Calculated properties

Formula, Symmetry, Case, Theory, Remark, Result, expt.
La2O3, P-3m1, "In migration by the vacancy mechanism, hexagonal, on La's site, paired with a vacancy of La, charge -3", HSE06, -, migration barrier (within the (0 0 1) plane) 1.57 eV; top of the highest hop in which the guest moves 1.30 eV, -
Dy2ZrS5, Pnma, "(110) surface, ending in S over 2 S", r2SCAN, -, outer atoms move out from slab middle (S) -0.05 Å, -
Bi2ClF5, Immm, -, r2SCAN+rVV10, -, energy of formation -2.41 eV per atom, -
ordered BeBr1.5Cl0.5, #8, -, r2SCAN+rVV10, -, quadrupole coupling size (Cl) 20.5 MHz; highest NQR line (Cl) 10.3 MHz, -
"amorphous Al2O3–La2O3–ZrO2 (30.6 mol% Al2O3, 30.6 mol% La2O3, 38.7 mol% ZrO2)", -, -, r2SCAN+rVV10, a learned potential made the glass, density 5.110 g/cm³; Young's modulus 110.764 GPa; mean coordination of the cations 5.885; mean bond length 2.211 Å; formation energy -3.552 eV/atom, -
"amorphous ZrO2–Al2O3 (94.7 mol% ZrO2, 5.3 mol% Al2O3)", -, -, r2SCAN+rVV10, a learned potential made the glass, density 5.270 g/cm³; Young's modulus 126.565 GPa; mean coordination of the cations 6.271; mean bond length 2.106 Å; formation energy -3.617 eV/atom, -
Hf2MoO6, #12, -, MS0, doubtful: it includes the strain energy of another functional's geometry, energy of formation -3.06 eV per atom, -
ErBr3, C2/m, -, r2SCAN+rVV10, -, energy of formation -2.13 eV per atom, "ErBr3 (R-3): formation enthalpy = -836 kJ/mol, or -2.17 eV/atom"
Sr6Sb2O11, #1, -, r2SCAN with spin–orbit coupling, -, valence spin splitting 0.00 meV; conduction spin splitting 0.00 meV, -
Sc3Ru2Ga, #123, "(001) biaxial strain, ε = -2%", MACE-MPA-0 (machine-learned potential), -, "energy relative to the unstrained cell 9.906 meV/atom; mean in-plane stress, positive in tension -4.634 GPa", -
Ba2Hf3O8, C2/m, at 600 K, r2SCAN, -, frequency below which heat is carried (50%) 46 cm-1; frequency below which heat is carried (90%) 147 cm-1, -
Ba2IrO4, #142, -, HSE06, -, calculated gap of one spin 1.63 eV, -
Mg2AgAlTe4, I-42m, -, PBEsol, -, static permittivity 9.1, -
HgF, #139, -, r2SCAN+rVV10, -, calculated band gap 1.55 eV, -
Cs3AlAs2, #14, -, r2SCAN+rVV10, -, energy above hull 3 meV/atom; cohesive energy 2.72 eV/atom; density 4.02 g/cm³, -
krieselite (Al2GeO4F2), -, Mg(Al) center, r2SCAN with HSE06 band edges, further charges may be stable, zero phonon line (electron capture at charge 0) 4.54 eV; relaxation energy (electron capture at charge 0) 1.46 eV; mean phonon energy (electron capture at charge 0) 66 meV; lower bound on the Huang Rhys factor (electron capture at charge 0) 22.0; classical barrier to nonradiative capture (electron capture at charge 0) 1.62 eV; emission peak if radiative (electron capture at charge 0) 3.08 eV, -